| compound | Sommerfeld coefficient [mJ/(mol K²)], measured |
|---|---|
| U | 10 |